Calculated properties

Crystal	Space group	Functional	Result
Ga2Ag2SeS3	C2	r²SCAN	centroid of the Ag-projected phonon DOS 70 cm-1; centroid of the Ga-projected phonon DOS 178 cm-1; centroid of the Se-projected phonon DOS 156 cm-1; centroid of the S-projected phonon DOS 261 cm-1
V2Cu3Sb4	P63/mmc	r²SCAN	centroid of the V-projected phonon DOS 251 cm-1; centroid of the Cu-projected phonon DOS 106 cm-1; centroid of the Sb-projected phonon DOS 121 cm-1
NdLiP4O12	C2/c	r²SCAN	centroid of the Li-projected phonon DOS 401 cm-1; centroid of the Nd-projected phonon DOS 138 cm-1; centroid of the P-projected phonon DOS 643 cm-1; centroid of the O-projected phonon DOS 531 cm-1
Ru2Si	Pnma	r²SCAN	centroid of the Ru-projected phonon DOS 188 cm-1; centroid of the Si-projected phonon DOS 304 cm-1
Ba3Li4As4	Immm	r²SCAN	centroid of the Li-projected phonon DOS 279 cm-1; centroid of the Ba-projected phonon DOS 85 cm-1; centroid of the As-projected phonon DOS 124 cm-1
MnF4	I4_1/a	r²SCAN+U	centroid of the Mn-projected phonon DOS 367 cm-1; centroid of the F-projected phonon DOS 342 cm-1
ZrCu2Te2S	C2/m	r²SCAN	centroid of the Cu-projected phonon DOS 133 cm-1; centroid of the Zr-projected phonon DOS 162 cm-1; centroid of the Te-projected phonon DOS 119 cm-1; centroid of the S-projected phonon DOS 251 cm-1
HgIBr	Cmc2_1	r²SCAN+rVV10	centroid of the Hg-projected phonon DOS 62 cm-1; centroid of the I-projected phonon DOS 80 cm-1; centroid of the Br-projected phonon DOS 94 cm-1